First-principles data

| Crystal | Symmetry | Case | Theory | Remark | Result |
|---|---|---|---|---|---|
| Ba₂CrO₆Y | Fm3̄m | - | r2SCAN+U | - | CBM effective mass 3.20 m_e |
| Tl(0001)/ML SnS contact | - | - | r2SCAN+rVV10 | - | unrelaxed work of adhesion 0.501 J/m^2; interlayer distance 3.115 Å; work function Φ of the contact 3.611 eV; change in E_vac after adding the 2D layer 0.126 eV |
| LaRhSn | P-62m | - | Eliashberg theory (on r2SCAN's linear response, with PBEsol's spin-orbit correction) | - | ξ0 (clean limit, r2SCAN + any SOC correction) 25 nm; product λ⟨ω²⟩ of EPC constant and mean square phonon frequency 139 meV²; logarithmic average phonon frequency ω_log in r2SCAN, including any spin-orbit correction 10.7 meV |
| Si3CGe2 | Imm2 | at 6 GPa | PBEsol | - | average volume per atom 16 A^3/atom |
| AgMnY₂ | P4/mmm | - | r2SCAN | - | zz component of the Ag electric-field-gradient tensor in its principal axis system -5.73 ×10²¹ V/m²; electric field gradient asymmetry η at the silver nucleus 0.00 |
| YPu4O10 | I4/m | - | r2SCAN | - | DOS at the Fermi level (SOC included) 0.37 per eV per atom |
| AlSrZn | C2/m | - | r2SCAN | - | elastic tensor component C11 72.7 GPa; elastic tensor component C12 25.9 GPa; elastic tensor component C13 17.5 GPa; elastic tensor component C22 95.7 GPa; elastic tensor component C23 27.4 GPa; elastic tensor component C33 68.5 GPa |
| Sb₅ScU₃ | P6₃/mcm | - | r2SCAN+rVV10 | - | free-carrier plasma energy without interband screening 2.60 eV; lowest principal unscreened plasma frequency 1.58 eV; lowest plasmon frequency 15.97 eV; absorptance averaged over the solar spectrum in the opaque limit 48 %; daylight transmission at 10 nm thickness 21 %; hyperbolic bandwidth 0.00 eV |
| In₉ScY₂ | P4/mmm | - | r2SCAN | - | zz component of the Y electric-field-gradient tensor in its principal axis system 0.57 ×10²¹ V/m²; electric field gradient asymmetry η at the yttrium nucleus 0.00; zz component of the Sc electric-field-gradient tensor in its principal axis system -0.52 ×10²¹ V/m²; electric field gradient asymmetry η at the scandium nucleus 0.00; size of the Sc NMR quadrupolar coupling CQ 2.75 MHz; highest Sc NQR frequency 0.589 MHz |
| AlFePd₆ | Cmmm | - | r2SCAN | - | magnetization M 0.5 Bohr magnetons per atom |
| AgAl₂AuTe₄ | I4̄ | - | r2SCAN+rVV10 | - | valence-band hole effective mass within the ab plane 0.63 m_e; hole mass parallel to the c-axis 0.35 m_e |
| monolayer WSi2N4 on TiN(100) | - | - | r2SCAN+rVV10 | - | unrelaxed work of adhesion 0.466 J/m^2; interlayer distance 3.11 Å; work function Φ of the contact 2.81 eV; change in E_vac after adding the 2D layer 0.0931 eV |
| CaIrO3 | Cmcm | - | r2SCAN | - | real part ε1 of the complex permittivity for 633 nm light 5.0; imaginary permittivity ε″ at 633 nm 0.53 |
| Ga₁₀La₂Mn | I4/mmm | - | r2SCAN | - | bulk resistivity times mean free path along the axis where the product is largest 40.7 ×10⁻¹⁶ Ω m²; spin polarization of the current 1 % |
| BiGaS₅Sr₂ | Cmc2₁ | - | r2SCAN and r2SCAN+rVV10 | signs depend on the cell's orientation | clamped-ion electro-optic coefficient r51 0.29 pm/V; clamped-ion electro-optic coefficient r23 -0.71 pm/V; clamped-ion electro-optic coefficient r33 -0.46 pm/V; clamped-ion electro-optic coefficient r13 0.24 pm/V; clamped-ion electro-optic coefficient r42 -0.75 pm/V |
| BFe₂Si₂Y | P4/mmm | - | r2SCAN | - | average QTAIM charge of Y 1.68 e; average QTAIM charge of Fe 0.00 e; average QTAIM charge of Si -0.50 e; average QTAIM charge of B -0.69 e |